First-principles data

Ca-Ni compound CaNi5 [#191] by CHGNet 0.3.0 (machine-learned potential) -> conventional cell volume (Z = 1) 81.67 Å³, volume per atom 13.61 Å³
MgZn3O4 [R3m] by PBEsol -> cell volume (hexagonal axes) 284.4 Å³, number of atoms in the cell 24
In3PSb2 [#69] by PBE (remark: doubtful: the cell's symmetry or starting geometry may have kept it from a lower structure) -> unit cell volume (Z = 4) 638.0 Å³, volume per atom 26.58 Å³
Al4BN4Sb [R3m] by PBEsol -> unit cell volume (hexagonal axes, 30 atoms) 366.4 Å³
KCeBO6Te [#146] by r2SCAN+rVV10 -> unit-cell volume (hexagonal axes) 467.7 Å³, number of formula units Z 3
Li2ZnGeO4 [Pmn21] by r2SCAN -> volume of the conventional unit cell 171.0 Å³, number of atoms in the cell 16, volume per atom 10.69 Å³
TaWSe4 (tantalum tungsten selenide) [#187] by r2SCAN+D4 -> conventional cell volume (Z = 1) 130.7 Å³
Sn3Ge [P-4m2] by PBEsol -> unit cell volume 126.8 Å³, number of formula units Z 1
Cr3WB4 (chromium tungsten boride) [#7] by r2SCAN -> conventional cell volume (16 atoms) 141.2 Å³
PtAg2Sr2O2Se2 [#139] by MACE-MPA-0 (machine-learned potential) (remark: doubtful: it relaxed to a cell whose proportions differ from the given one's by over 8%) -> conventional cell volume 342.7 Å³, number of formula units Z 2
Ba2WAlO6 (barium tungsten aluminum oxide) [#225] by HSE06 -> conventional cell volume 493.5 Å³, number of atoms in the cell 40, volume per atom 12.34 Å³
ordered Mg0.5Zn0.5O [#31] by PBE+D3(BJ) -> unit-cell volume (8 atoms) 97.43 Å³, volume per atom 12.18 Å³
In4BAs5 [Imm2] by HSE06 -> cell volume V 499.3 Å³, number of atoms in the cell 20, volume per atom 24.96 Å³
Fe-Co compound Fe4Co5 [#139] by r2SCAN (remark: doubtful: it relaxed to a cell whose proportions differ from the given one's by over 8%) -> unit cell volume 204.5 Å³, number of formula units Z 2
HfZr2Pd [P4/mmm] by LDA -> conventional cell volume (Z = 1) 76.78 Å³
CsK3P2O6F2 [Pmn21] by PBEsol -> unit-cell volume 496.1 Å³, number of formula units Z 2
GaNaSSe [#24] by r2SCAN+SOC -> volume of the unit cell 391.4 Å³, number of atoms in the cell 16
Sc6Pt5Ge (scandium platinum germanide) [#10] by r2SCAN -> unit cell volume (12 atoms) 214.7 Å³
W-Ag compound W2Ag [#69] by PBEsol -> cell volume 192.3 Å³, number of formula units Z 4
Sc2Ge2Te7 [C2/m] by r2SCAN -> unit cell volume 771.1 Å³, number of atoms in the cell 22
HgCdTe2 (mercury cadmium telluride) [#160] by PBE+D3(BJ) (remark: doubtful) -> unit cell volume (hexagonal axes) 426.9 Å³, number of formula units Z 3
Zr-Ta compound ZrTa [#129] by rev-vdW-DF2 -> unit cell volume (4 atoms) 81.06 Å³
ReOF2 [#12] by r2SCAN+rVV10 -> volume of the conventional unit cell 217.6 Å³, number of atoms in the cell 16, volume per atom 13.60 Å³
Lu2MnS4 (lutetium manganese sulfide) [#227] by PBEsol -> volume of the conventional unit cell (56 atoms) 1241 Å³, volume per atom 22.17 Å³
CdK2GeSeS3 [#8] by r2SCAN -> conventional cell volume 408.0 Å³, number of atoms in the cell 16, volume per atom 25.50 Å³
CaAuCuGe2 (calcium gold copper germanide) [#119] by r2SCAN -> conventional cell volume 188.6 Å³, number of atoms in the cell 10
InSiCN [#156] by TM -> volume of the unit cell (4 atoms) 50.08 Å³
Ti-W compound TiW [#221] by EAM (force field) -> unit cell volume 33.14 Å³, number of atoms in the cell 2, volume per atom 16.57 Å³
Cu3GaO6 (copper gallium oxide) [#146] by r2SCAN -> unit cell volume (hexagonal axes) 284.4 Å³, number of formula units Z 3
Cs3Fe2Cl9 (cesium iron chloride) [#194] by r2SCAN+U+rVV10 -> unit cell volume 793.2 Å³, number of formula units Z 2
CGe5 [P3m1] by PBEsol -> cell volume V 114.7 Å³, number of atoms in the cell 6
Ca2PbCl6 (calcium lead chloride) [#174] by r2SCAN -> unit-cell volume (9 atoms) 211.0 Å³